DFT results

Within r2SCAN+rVV10, bismuth silicon oxide (100) (I23) on silica(10-11) (P3221), lattice match 2 is found to have a shortest distance across of 1.61 Å.
Within r2SCAN+rVV10, LaRu2(111) (Fd-3m) on magnesium fluoride (101) (P42/mnm) is found to have a shortest distance across of 2.59 Å and an interface dipole of -0.10 eV.
Within r2SCAN+rVV10, Fm-3m TaC(100) on R-3m B6P(10-11) is found to have a shortest distance across of 1.69 Å and an interface dipole of -2.02 eV.
molybdenum disilicide (001) (I4/mmm) on germanium telluride (11-20) (R3m) was studied in r2SCAN+rVV10, where its shortest distance across equals 2.37 Å and its interface dipole equals -0.10 eV.
titanium(10-10) (P63/mmc) on silver aluminum telluride (110) (I-42d) was studied in r2SCAN+rVV10, where its shortest distance across equals 2.50 Å and its interface dipole equals -0.53 eV.
scandium trialuminide (100) (Pm-3m) on Bi2OS2(001) (P4/nmm) was studied in r2SCAN+rVV10, where its shortest distance across equals 2.61 Å.
Within r2SCAN+rVV10, SrN2O6(100) (Pa-3) on copper tantalum selenide (100) (P-43m) is found to have a shortest distance across of 1.93 Å.
Within r2SCAN+rVV10, triiron aluminide (100) (Fm-3m) on bismuth disulfide (10-1) (C2/m) is found to have a shortest distance across of 2.21 Å.
Within r2SCAN+rVV10, FeNi3(110) (Pm-3m) on lead selenide (110) (Fm-3m) is found to have a shortest distance across of 2.38 Å.
P-43m Cu3VSe4(110) on Fm-3m NaI(110) was studied in r2SCAN+rVV10, where its shortest distance across equals 2.55 Å.
Within r2SCAN+rVV10, YIr2(111) (Fd-3m) on Ge2As2Te5(0001) (P-3m1) is found to have a shortest distance across of 2.45 Å.
nickel arsenide (10-10) (P63/mmc) on Si2CN4(100) (Aea2) was studied in r2SCAN+rVV10, where its shortest distance across equals 1.92 Å and its interface dipole equals -0.35 eV.
titanium monosilicide (001) (Pnma) on Bi2GeTe4(0001) (R-3m) was studied in r2SCAN+rVV10, where its shortest distance across equals 2.72 Å.
molybdenum(110) (Im-3m) on zirconia(100) (P42/nmc) was studied in r2SCAN+rVV10, where its shortest distance across equals 2.22 Å and its interface dipole equals 1.94 eV.
P4/mcc TaTe4(100) on C2/c SrSiO3(10-1) was studied in r2SCAN+rVV10, where its shortest distance across equals 2.37 Å and its interface dipole equals 0.51 eV.
Within r2SCAN+rVV10, tantalum phosphide (001) (I41md) on Cu3Al(001) (Pmmn) is found to have a shortest distance across of 2.48 Å and a contact potential of -0.136 eV.
LuRh2(110) (Fd-3m) on RbLuO2(10-14) (R-3m) was studied in r2SCAN+rVV10, where its shortest distance across equals 2.10 Å and its interface dipole equals 2.82 eV.
Within r2SCAN+rVV10, TiAlN2(001) (P4/mmm) [rock salt (100)] on copper(I) sulfide (101) (P43212) is found to have a shortest distance across of 2.30 Å and an interface dipole of -2.07 eV.
Within r2SCAN+rVV10, V3B4(001) (Immm) on strontium titanate (100) (Pm-3m) is found to have a shortest distance across of 1.87 Å and an interface dipole of -0.18 eV.
YMg(100) (Pm-3m) on Na3AgO2(001) (Ibam) was studied in r2SCAN+rVV10, where its shortest distance across equals 2.07 Å and its interface dipole equals 2.56 eV.
Im-3m Cr(100) on P63/mmc YCuO2(11-20) was studied in r2SCAN+rVV10, where its shortest distance across equals 1.89 Å and its interface dipole equals 0.913 eV.
Within r2SCAN+rVV10, NbAu2(10-10) (P6/mmm) on Mn2Au(110) (I4/mmm) is found to have a shortest distance across of 2.66 Å.
Within r2SCAN+rVV10, hafnium nitride (100) (Fm-3m) on potassium uranate (001) (I4/mmm) is found to have a shortest distance across of 1.95 Å and an interface dipole of 0.642 eV.
Within r2SCAN+rVV10, P-3m1 Sb2Te(0001) on Cmcm Pd3Te2(021) is found to have a shortest distance across of 2.60 Å.